Calculated properties

According to r²SCAN+rVV10, the C9H10AgNO3 (001) surface (P2_1) (terminated by H over H and C, from the bulk band edges) has a VBM depth below vacuum of 5.30 eV.

According to HSE06, the F8 Sb1 Y1 (001) surface (P2_1/m) (terminated by half a plane of F over half a plane of F and Sb, from the bulk band edges) has a VBM depth below vacuum of 11.24 eV.

According to optB86b-vdW, the Al2 As2 In1 Sb1 (100) surface (I-4m2) (10.6 Å film) has a VBM depth below vacuum of 5.00 eV.

At the r²SCAN+rVV10 level, the Cl6 Rb2 Sn1 (110) surface (Fm-3m) (terminated by 2 Cl over Rb2SnCl2, from the bulk band edges) shows a VBM depth below vacuum of 7.68 eV.